DFT results

NiSiTe (Pca21) | r2SCAN | imaginary part of the interband dielectric function at 0.5 eV: 7.5 | imaginary part of the interband dielectric function at 0.75 eV: 8.0 | imaginary part of the interband dielectric function at 1 eV: 20 | imaginary part of the interband dielectric function at 1.25 eV: 28 | imaginary part of the interband dielectric function at 1.5 eV: 34 | imaginary part of the interband dielectric function at 2 eV: 37